DFT results

C10H12Br4N2Pb (C2/m) by r2SCAN+rVV10 => mean Bader charge (N) -1.35 e, mean Bader charge (H) 0.17 e, mean Bader charge (Pb) 1.20 e, mean Bader charge (C) 0.21 e, mean Bader charge (Br) -0.67 e
monoclinic Ti7In5 (C2/m) by DFT-r2SCAN => mean Bader charge (Ti) 0.64 e, mean Bader charge (In) -0.90 e
monoclinic La8MgCo4 (C2/m) by DFT-r2SCAN => mean Bader charge (La) 0.88 e, mean Bader charge (Mg) -0.92 e, mean Bader charge (Co) -1.53 e
LiBaTl4 (Cmcm) by DFT-r2SCAN => mean Bader charge (Li) 0.85 e, mean Bader charge (Ba) 1.21 e, mean Bader charge (Tl) -0.51 e
orthorhombic BaRh2Si2 (Fddd) by DFT-r2SCAN => mean Bader charge (Ba) 1.32 e, mean Bader charge (Rh) -1.20 e, mean Bader charge (Si) 0.54 e
cubic K2TaCl6 (Fm-3m) by r2SCAN+rVV10 => mean Bader charge (K) 0.89 e, mean Bader charge (Ta) 2.29 e, mean Bader charge (Cl) -0.68 e
TaCr (P63/mmc) by DFT-r2SCAN => mean Bader charge (Ta) 0.31 e, mean Bader charge (Cr) -0.31 e
tetragonal AgGaSiS4 (I-4) by DFT-r2SCAN => mean Bader charge (Ag) 0.46 e, mean Bader charge (Ga) 1.33 e, mean Bader charge (Si) 2.68 e, mean Bader charge (S) -1.12 e
rhombohedral SrMg4AgIn2 (R-3m) by DFT-r2SCAN => mean Bader charge (Sr) 1.27 e, mean Bader charge (Mg) 1.32 e, mean Bader charge (Ag) -2.09 e, mean Bader charge (In) -2.24 e
Ca2Rh4AgSb3 (P-4m2) by DFT-r2SCAN => mean Bader charge (Ca) 1.45 e, mean Bader charge (Rh) -0.74 e, mean Bader charge (Ag) -0.15 e, mean Bader charge (Sb) 0.07 e
hexagonal Na6MoN4 (P6_3mc) by DFT-r2SCAN => mean Bader charge (Na) 0.82 e, mean Bader charge (Mo) 2.01 e, mean Bader charge (N) -1.73 e
orthorhombic Cr2TiO5 (Cmcm) by r2SCAN+U => mean Bader charge (Cr) 1.89 e, mean Bader charge (Ti) 2.36 e, mean Bader charge (O) -1.23 e
C5H4INO (Pna21) by r2SCAN+rVV10 => mean Bader charge (C) 0.31 e, mean Bader charge (H) 0.22 e, mean Bader charge (O) -1.24 e, mean Bader charge (N) -1.35 e, mean Bader charge (I) 0.13 e
monoclinic Ag2PdP2O7 (C2/c) by DFT-r2SCAN => mean Bader charge (Ag) 0.73 e, mean Bader charge (Pd) 1.01 e, mean Bader charge (P) 3.86 e, mean Bader charge (O) -1.46 e
monoclinic Dy3Co2Ge4 (C2/m) by DFT-r2SCAN => mean Bader charge (Dy) 1.51 e, mean Bader charge (Co) -0.36 e, mean Bader charge (Ge) -0.95 e
triclinic Ag9GaS6 (P1) by DFT-r2SCAN => mean Bader charge (Ag) 0.38 e, mean Bader charge (Ga) 1.32 e, mean Bader charge (S) -0.79 e
orthorhombic GeOF2 (Pnna) by r2SCAN+rVV10 => mean Bader charge (Ge) 2.62 e, mean Bader charge (O) -1.24 e, mean Bader charge (F) -0.69 e
BaGeS3 (P21/c) by r2SCAN+rVV10 => mean Bader charge (Ba) 1.54 e, mean Bader charge (Ge) 1.39 e, mean Bader charge (S) -0.98 e
Hf3Ir2AuAl3 (P-62m) by DFT-r2SCAN => mean Bader charge (Hf) 1.71 e, mean Bader charge (Ir) -3.27 e, mean Bader charge (Au) -3.16 e, mean Bader charge (Al) 1.52 e
trigonal KMgCrF6 (P-31c) by r2SCAN+U => mean Bader charge (K) 0.92 e, mean Bader charge (Mg) 1.79 e, mean Bader charge (Cr) 2.05 e, mean Bader charge (F) -0.79 e
trigonal RbNaMnCl6 (P312) by r2SCAN+U+rVV10 => mean Bader charge (Rb) 0.89 e, mean Bader charge (Na) 0.88 e, mean Bader charge (Mn) 1.69 e, mean Bader charge (Cl) -0.58 e
monoclinic Sr2GeAsP (P2_1/m) by r2SCAN+rVV10 => mean Bader charge (Sr) 1.42 e, mean Bader charge (Ge) -0.20 e, mean Bader charge (As) -1.45 e, mean Bader charge (P) -1.18 e
La6Sb5S (C2/m) by r2SCAN+rVV10 => mean Bader charge (La) 1.60 e, mean Bader charge (Sb) -1.63 e, mean Bader charge (S) -1.46 e
CaBeAsH (R-3m) by DFT-r2SCAN => mean Bader charge (Ca) 1.46 e, mean Bader charge (Be) 1.57 e, mean Bader charge (As) -2.18 e, mean Bader charge (H) -0.85 e
tetragonal Zr5Si2Bi (I4/mcm) by DFT-r2SCAN => mean Bader charge (Zr) 1.08 e, mean Bader charge (Si) -1.83 e, mean Bader charge (Bi) -1.73 e
C14 Laves phase KNa2 by DFT-r2SCAN => mean Bader charge (K) 0.61 e
tetragonal Ca2Pd3PtSb4 (P-4m2) by DFT-r2SCAN => mean Bader charge (Ca) 1.47 e, mean Bader charge (Pd) -0.71 e, mean Bader charge (Pt) -1.02 e, mean Bader charge (Sb) 0.05 e
monoclinic CaBi4 (C2/c) by r2SCAN+rVV10 => mean Bader charge (Ca) 1.38 e, mean Bader charge (Bi) -0.35 e
orthorhombic HfFeP (Pnma) by DFT-r2SCAN => mean Bader charge (Hf) 1.54 e, mean Bader charge (Fe) 0.05 e, mean Bader charge (P) -1.60 e
rhombohedral Ba6PtAu2P (R3) by DFT-r2SCAN => mean Bader charge (Ba) 1.13 e, mean Bader charge (Pt) -1.79 e, mean Bader charge (Au) -1.54 e, mean Bader charge (P) -1.93 e
rhombohedral Y2AsS (R-3m) by DFT-r2SCAN => mean Bader charge (Y) 1.79 e, mean Bader charge (As) -1.95 e, mean Bader charge (S) -1.63 e
rhombohedral Tl2NiRh3F12 (R-3m) by r2SCAN+U => mean Bader charge (Tl) 0.92 e, mean Bader charge (Ni) 1.52 e, mean Bader charge (Rh) 1.56 e, mean Bader charge (F) -0.67 e